DFT results

## Na2TiO3 (space group C2/c), at 300 K
r²SCAN results
lattice thermal conductivity (a): 9.4 W/(m K)
lattice thermal conductivity (b): 5.5 W/(m K)
lattice thermal conductivity (c): 11 W/(m K)